CdPdIn2Te4 (I-42m), (001) surface plane by r2SCAN -> surface energy γ 0.2 J/m²
Cu2In2TeS3 (C2), (110) surface plane by r2SCAN -> surface energy γ 0.4 J/m²